NaScS2 (R-3m) / DFT-PBEsol / unit cell volume (hexagonal axes, Z = 3): 235.8 Å³
Cu4Sn2SiGeO12 (R3, no. 146) / r2SCAN+rVV10 / volume of the unit cell (hexagonal axes): 596.2 Å³ / number of formula units Z: 3
Hf2S2SeTe (P3m1) / r2SCAN+D3(BJ) / volume of the unit cell: 148.8 Å³ / number of formula units Z: 1
ScTiPd3Au4 (Cm, no. 8) / DFT-PBEsol / conventional cell volume (Z = 2): 287.9 Å³ / volume per atom: 15.99 Å³
palladium ditelluride (PdTe2) (P-3m1, no. 164) / vdW-DF2 / conventional cell volume: 86.91 Å³ / number of atoms in the cell: 3
Sc3Ag3ReSe8 (R-3m, no. 166) / DFT (r2SCAN) / unit cell volume (hexagonal axes, 45 atoms): 1036 Å³
defect chalcopyrite cadmium gallium selenide / DFT-PBEsol / unit-cell volume (14 atoms): 353.5 Å³
Ru5Al (P-62m, no. 189) / DFT-PBEsol / conventional cell volume: 80.66 Å³ / number of atoms in the cell: 6
La2PtAl3 (R-3m, no. 166) / DFT (r2SCAN) / cell volume V (hexagonal axes, 18 atoms): 380.9 Å³
In3AlGa3P2As5 (Cm, no. 8) / DFT (LDA) / unit cell volume (28 atoms): 663.0 Å³ / volume per atom: 23.68 Å³
BeHg2Mg2Te5 (R3m, no. 160) / PBEsol+D3(BJ) / unit-cell volume (hexagonal axes): 905.9 Å³ / number of formula units Z: 3
NiSn4 (I41/amd) / DFT (r2SCAN) / unit cell volume: 473.0 Å³ / number of atoms in the cell: 20
LiTiRhPb (F-43m, no. 216) / rSCAN / unit cell volume (Z = 4): 256.4 Å³ / volume per atom: 16.02 Å³
cubic nickel diphosphide / DFT-PBEsol / volume of the unit cell (12 atoms): 157.3 Å³
Cu16Hg8Si7PoTe32 (Cm) / HSEsol / unit cell volume (Z = 2): 3569 Å³
Sr3Al2Ge2 (Immm, no. 71) / DFT (r2SCAN) / unit-cell volume: 396.6 Å³ / number of atoms in the cell: 14
BaLaAl2Ge2 (P-3m1, no. 164) / DFT (r2SCAN) / unit cell volume: 155.6 Å³ / number of formula units Z: 1
Ti6Pb2O (P-3m1) / DFT-PBEsol / conventional cell volume (9 atoms): 145.2 Å³ / volume per atom: 16.14 Å³
Y4Mg3Pt (P4/mmm, no. 123) / DFT (r2SCAN) / volume of the unit cell (Z = 1): 205.7 Å³ / volume per atom: 25.71 Å³
Ca2Si3 (P3m1, no. 156) / DFT (r2SCAN) / unit cell volume (Z = 1): 118.8 Å³
LuSiO (R-3m, no. 166) / hybrid DFT (HSE06) / cell volume (hexagonal axes, 18 atoms): 294.3 Å³
RbHf7Nb2N10 (P-6m2, no. 187) / DFT (r2SCAN) / unit cell volume (20 atoms): 242.2 Å³
CoIn2Te4 (P-3m1, no. 164) / r2SCAN+rVV10 / cell volume V (Z = 1): 216.0 Å³
Be2AlO2N (P3m1, no. 156) / DFT (r2SCAN) / conventional cell volume: 133.2 Å³ / number of formula units Z: 3
ErNi2B2 (C2/c, no. 15) / DFT (r2SCAN) / unit cell volume (20 atoms): 235.0 Å³
SrHfIr2Al (I-4m2, no. 119) / DFT-PBEsol / volume of the unit cell (Z = 2): 203.6 Å³
aluminum thiophosphate (AlPS4) (I222, no. 23) / r2SCAN+D3(BJ) / unit cell volume (Z = 2): 290.1 Å³
Na2HgSnI6 (R3, no. 146) / r2SCAN+rVV10 / unit cell volume (hexagonal axes, 30 atoms): 1167 Å³
SrPbFeTaO6 (F-43m) / SCAN (remark: not the ground state) / cell volume (Z = 4): 504.8 Å³
Sc2MgZrRh4 (R-3m, no. 166) / DFT (r2SCAN) / cell volume V (hexagonal axes): 393.8 Å³ / number of formula units Z: 3
Ba2MgS2Cl2 (I4/mmm, no. 139) / DFT (r2SCAN) / cell volume V (Z = 2): 390.7 Å³
C2H6Br5SeTa (Cmc21, no. 36) / rVV10 / unit cell volume (Z = 4): 1176 Å³